First-principles data

r²SCAN gives CuIrO4 (P2_1/c, #14) a unit cell volume of 122.3 Å³ and a number of atoms in the cell of 12.